Compound	Symmetry	Theory	Remark	Reaction energy for H2 evolution [eV per molecule]
tetragonal ScIrH3	P4/mbm	r2SCAN	the crystal is unstable	-0.08